Computed values

With r2SCAN+U, we obtain for Sr<sub>3</sub>ZnNiO<sub>6</sub> (space group R-3c, #167) an energy above hull of 0.0 meV/atom and a density of 5.68 g/cm³.

Calculations on C<sub>16</sub>H<sub>20</sub>MnN<sub>8</sub>O<sub>6</sub> (space group P-1, #2) with r2SCAN+rVV10 yield an energy above hull of 247 meV/atom, a cohesive energy of 4.77 eV/atom and a density of 1.70 g/cm³.

Calculations on Na<sub>4</sub>GeO<sub>4</sub> (space group P-1, #2) with r2SCAN meta-GGA yield an energy above hull of 0.0 meV/atom, a cohesive energy of 4.05 eV/atom and a density of 3.14 g/cm³.

Calculations on Li<sub>2</sub>AcInS<sub>4</sub> (space group I-42m, #121) with r2SCAN meta-GGA yield an energy above hull of 23 meV/atom, a cohesive energy of 4.24 eV/atom, a density of 4.52 g/cm³ and a formation energy with spin-orbit coupling of -1.624 eV/atom.

Calculations on CaCu<sub>3</sub>Co<sub>4</sub>O<sub>12</sub> (space group Im-3, #204) with r2SCAN+U (remark: One compound that might be among its lowest competing phases, Cu5Co19O32 (structure by analogy, space group R3m, with 56 atoms in its primitive cell), went uncalculated, so the energy above the hull may be too low) yield an energy above hull of 47 meV/atom.

With r2SCAN meta-GGA, we obtain for Ba<sub>3</sub>AlGe<sub>2</sub> (space group Pnma, #62) an energy above hull of 47 meV/atom, a cohesive energy of 3.48 eV/atom and a density of 4.66 g/cm³.

Calculations on Rb<sub>3</sub>WO<sub>3</sub>F<sub>3</sub> (space group R3, #146) with r2SCAN meta-GGA yield an energy above hull of 0.0 meV/atom, a cohesive energy of 4.88 eV/atom, a density of 4.76 g/cm³ and a formation energy with spin-orbit coupling of -2.736 eV/atom.

With r2SCAN meta-GGA, we obtain for SrCu(SeO<sub>3</sub>)<sub>2</sub> (space group C2/c, #15) an energy above hull of 0.0 meV/atom, a cohesive energy of 4.22 eV/atom and a density of 4.39 g/cm³.

With r2SCAN meta-GGA, we obtain for Cd2(PO4)F (space group C2/c) an energy above hull of 0.0 meV/atom, a cohesive energy of 4.38 eV/atom and a density of 5.33 g/cm³.

Calculations on CaMnSn<sub>2</sub>Br<sub>8</sub> (space group P2/m, #10) with r2SCAN+U+rVV10 yield an energy above hull of 52 meV/atom, a density of 4.24 g/cm³ and a formation energy with spin-orbit coupling of -1.245 eV/atom.

With r2SCAN+rVV10, we obtain for C<sub>12</sub>H<sub>10</sub>Cu<sub>3</sub>N<sub>36</sub>O<sub>2</sub> (space group P-1, #2) an energy above hull of 225 meV/atom, a cohesive energy of 4.83 eV/atom and a density of 2.38 g/cm³.

With r2SCAN+U, we obtain for In<sub>2</sub>CrVO<sub>6</sub> (space group R3, #146) an energy above hull of 46 meV/atom and a density of 6.37 g/cm³.

Calculations on CaPuN<sub>2</sub> (space group R-3m, #166) with r2SCAN meta-GGA yield an energy above hull of 0.0 meV/atom, a cohesive energy of 5.17 eV/atom, a density of 8.57 g/cm³ and a formation energy with spin-orbit coupling of -1.489 eV/atom.

Calculations on Tl3Cr2Cl9 (space group P63/mmc) with r2SCAN+U+rVV10 yield an energy above hull of 0.0 meV/atom, a density of 4.94 g/cm³ and a formation energy with spin-orbit coupling of -1.312 eV/atom.

With r2SCAN+rVV10, we obtain for BaYAgTe<sub>2</sub>S (space group Cmcm, #63) an energy above hull of 37 meV/atom, a cohesive energy of 4.60 eV/atom, a density of 5.93 g/cm³ and a formation energy with spin-orbit coupling of -1.627 eV/atom.

With r2SCAN+rVV10, we obtain for TlTaOBr<sub>2</sub>Cl<sub>2</sub> (space group C2, #5) an energy above hull of 0.0 meV/atom, a cohesive energy of 4.40 eV/atom, a density of 5.94 g/cm³ and a formation energy with spin-orbit coupling of -1.644 eV/atom.

Calculations on C<sub>15</sub>H<sub>12</sub>N<sub>4</sub>O<sub>4</sub>S (space group P-1, #2) with r2SCAN+rVV10 yield an energy above hull of 317 meV/atom, a cohesive energy of 5.05 eV/atom and a density of 1.58 g/cm³.

Calculations on TlTmGeCl<sub>6</sub> (space group P312, #149) with r2SCAN+rVV10 (remark: 4f levels left out) yield an energy above hull of 37 meV/atom, a density of 4.05 g/cm³ and a formation energy with spin-orbit coupling of -1.751 eV/atom.

With r2SCAN+rVV10, we obtain for Fr<sub>2</sub>GeP<sub>2</sub> (space group Ibam, #72) an energy above hull of 0.0 meV/atom, a density of 5.50 g/cm³ and a formation energy with spin-orbit coupling of -0.483 eV/atom.

With r2SCAN+U, we obtain for BaMo<sub>2</sub>O<sub>3</sub>(PO<sub>4</sub>)(P<sub>2</sub>O<sub>7</sub>) (space group Cc, #9) an energy above hull of 0.0 meV/atom and a density of 3.94 g/cm³.

With r2SCAN meta-GGA, we obtain for Mg<sub>4</sub>As<sub>2</sub>O (space group I4/mmm, #139) an energy above hull of 88 meV/atom, a cohesive energy of 3.53 eV/atom and a density of 3.80 g/cm³.

With r2SCAN meta-GGA, we obtain for Ce<sub>2</sub>PuO<sub>6</sub> (space group P-3m1, #164) an energy above hull of 3 meV/atom, a density of 8.60 g/cm³ and a formation energy with spin-orbit coupling of -3.687 eV/atom.

Calculations on KPuO2(NO3)3 (space group C2/c) with r2SCAN+U yield an energy above hull of 0.0 meV/atom and a density of 3.70 g/cm³.

Calculations on CsSrMoF6 (space group Imma) with r2SCAN+U yield an energy above hull of 33 meV/atom and a density of 4.23 g/cm³.

With r2SCAN+U+rVV10, we obtain for CoMn2O6 (space group Cmce) an energy above hull of 126 meV/atom and a density of 4.68 g/cm³.

Calculations on RbLiBe<sub>2</sub>Br<sub>6</sub> (space group R-3, #148) with r2SCAN+rVV10 yield an energy above hull of 72 meV/atom, a cohesive energy of 3.30 eV/atom and a density of 3.21 g/cm³.

Calculations on Na<sub>2</sub>HTeSO<sub>5</sub>F<sub>3</sub> (space group P2<sub>1</sub>/c, #14) with r2SCAN meta-GGA yield an energy above hull of 4 meV/atom, a cohesive energy of 3.95 eV/atom, a density of 3.49 g/cm³ and a formation energy with spin-orbit coupling of -1.900 eV/atom.

With r2SCAN meta-GGA, we obtain for Tl<sub>2</sub>PbOsO<sub>6</sub> (space group R-3, #148) an energy above hull of 55 meV/atom, a cohesive energy of 4.22 eV/atom, a density of 9.72 g/cm³ and a formation energy with spin-orbit coupling of -0.942 eV/atom.

With r2SCAN+rVV10, we obtain for LiSrBr<sub>3</sub> (space group C2/c, #15) an energy above hull of 47 meV/atom, a cohesive energy of 3.71 eV/atom and a density of 3.71 g/cm³.

With r2SCAN meta-GGA, we obtain for CaAcPH<sub>2</sub> (space group Cmcm, #63) an energy above hull of 21 meV/atom, a cohesive energy of 3.82 eV/atom, a density of 5.27 g/cm³ and a formation energy with spin-orbit coupling of -1.082 eV/atom.

Calculations on monoclinic UP2O8I (space group C2/m) with r2SCAN meta-GGA yield an energy above hull of 4 meV/atom, a cohesive energy of 5.43 eV/atom, a density of 3.94 g/cm³ and a formation energy with spin-orbit coupling of -2.424 eV/atom.

With r2SCAN+rVV10, we obtain for C<sub>5</sub>H<sub>6</sub>O<sub>4</sub>S<sub>3</sub> (space group C2/c, #15) an energy above hull of 157 meV/atom, a cohesive energy of 4.56 eV/atom and a density of 1.86 g/cm³.